DFT results

Within MACE-MPA-0 (machine-learned potential), AgSn2Sb3 in Cm is found to have a cell volume of 833.3 Å³ and a number of formula units Z of 4.
SrFe2As2 in I4/mmm was studied in r2SCAN+D3, where its volume of the unit cell (10 atoms) equals 195.3 Å³.
Mo3Cr3Ga2 in R32 was studied in r2SCAN, where its conventional cell volume (hexagonal axes, Z = 3) equals 331.9 Å³.
HfSi2CGe2 in P3m1 was studied in PET-MAD-S 1.6 (machine-learned potential), where its cell volume V (Z = 1) equals 115.3 Å³.
Within MACE-MPA-0 (machine-learned potential), Rb2PdH2 in I4/mmm is found to have a unit-cell volume of 239.2 Å³ and a number of formula units Z of 2.
Within r2SCAN, ScVCoB6 in Pmma is found to have a unit-cell volume of 148.9 Å³ and a number of formula units Z of 2.
Within r2SCAN, LaTiN2 in P4/nmm is found to have a conventional cell volume (8 atoms) of 114.9 Å³.
VRuPdSi3 in Pmm2 was studied in PBEsol, where its conventional cell volume equals 91.48 Å³, its number of atoms in the cell equals 6 and its volume per atom equals 15.25 Å³.
LuNiGa2 in Cmcm was studied in r2SCAN, where its volume of the unit cell (16 atoms) equals 259.7 Å³ and its volume per atom equals 16.23 Å³.
BaCaSnBi in Pmmm was studied in PBEsol, where its unit cell volume equals 129.2 Å³, its number of atoms in the cell equals 4 and its volume per atom equals 32.31 Å³.
NiMn2Ti3(PO4)6 in R3 was studied in r2SCAN+U, where its volume of the unit cell (hexagonal axes, Z = 3) equals 1331 Å³.
Within PBE, ordered Ge0.5Sn0.5S0.5Se0.5 in R3m is found to have a volume of the unit cell (hexagonal axes) of 293.8 Å³ and a number of atoms in the cell of 12.
Within PBEsol, RuPt5Ag4Cu4 in P1 is found to have a unit cell volume (Z = 1) of 201.3 Å³.
CsRbIn2Br4 in C2 was studied in r2SCAN, where its unit cell volume equals 649.2 Å³, its number of formula units Z equals 2 and its volume per atom equals 40.58 Å³.
Within r2SCAN+D3, CdI2-type CoBr2 (remark: D3 may have made this false) is found to have a cell volume of 73.08 Å³, a number of formula units Z of 1 and a volume per atom of 24.36 Å³.
Ag2AsSe3 in Imm2 was studied in r2SCAN+rVV10, where its volume of the unit cell (Z = 2) equals 302.0 Å³.
Within r2SCAN, Ga7PBi6 in I-4m2 is found to have a volume of the conventional unit cell (Z = 2) of 843.6 Å³.
Mg5Mn12Ga12 in I-43m was studied in PBE, where its conventional cell volume (58 atoms) equals 890.9 Å³.
Within HSE06, GaSiAsTe2 in Cc is found to have a cell volume of 565.4 Å³, a number of formula units Z of 4 and a volume per atom of 28.27 Å³.
CsRbK2Pt2Te4 in C2 was studied in HSE06, where its volume of the conventional unit cell equals 707.1 Å³, its number of formula units Z equals 2 and its volume per atom equals 35.36 Å³.
Li2Ga2O(BO3)2 in C2/c was studied in HSE06, where its unit-cell volume equals 626.6 Å³ and its number of atoms in the cell equals 52.
LaRu2Si in Cmcm was studied in r2SCAN, where its cell volume (16 atoms) equals 304.2 Å³.
Within PET-OMat-S (machine-learned potential), SnZn4S5 in R3m is found to have a unit-cell volume (hexagonal axes, Z = 3) of 643.9 Å³ and a volume per atom of 21.46 Å³.
Within r2SCAN+D3(BJ), ordered ScTeCl0.5Br0.5 in Cm is found to have a unit-cell volume of 402.6 Å³ and a number of atoms in the cell of 12.